Calculated properties

Pt2PdFe9 in P4/mmm, #123, ε_[001] = -1%, uniaxial | r2SCAN | density of states within about 0.4 eV of the Fermi level: 0.856 states/eV per atom | spin polarisation near the Fermi level: -68.49 % | largest spin moment on one atom: 2.980 μB